We ran r²SCAN+rVV10 on α-SSn and found that its CV at 50 K is 19.2 J/(mol K), its CV at 100 K is 34.0 J/(mol K), its CV at 200 K is 44.6 J/(mol K), its CV at 298 K is 47.4 J/(mol K), its CV at 600 K is 49.2 J/(mol K) and its CV at 1000 K is 49.6 J/(mol K). As measured, it has a heat capacity of 49.25 J/(mol K) (298 K).

We ran DFT (r2SCAN) on TcO2 [P21/c] and found that its vibrational entropy at 50 K is 1.5 J/(mol K), its vibrational entropy at 100 K is 8.1 J/(mol K), its vibrational entropy at 200 K is 27.9 J/(mol K), its vibrational entropy at 298 K is 46.8 J/(mol K), its vibrational entropy at 600 K is 90.3 J/(mol K) and its vibrational entropy at 1000 K is 126.3 J/(mol K).

We ran DFT (r2SCAN) on AgAl₂Pd₂Sc [P3̄m1, #164] and found that its hull distance is 83 meV/atom, its crystal binding energy relative to isolated atoms is 4.39 eV/atom, its DOS at the Fermi level is 0.41 per eV per atom, its unrenormalised electronic heat capacity coefficient is 5.88 mJ/(mol K²) and its ρ is 7.10 g/cm³.

When Cu12Zn3Ga [P4/mmm] is calculated with DFT (r2SCAN), the hull distance is 4 meV/atom, the crystal binding energy relative to isolated atoms is 3.45 eV/atom, the DOS at the Fermi level is 0.26 per eV per atom, the unrenormalised electronic heat capacity coefficient is 9.8 mJ/(mol K²) and the ρ is 8.92 g/cm³.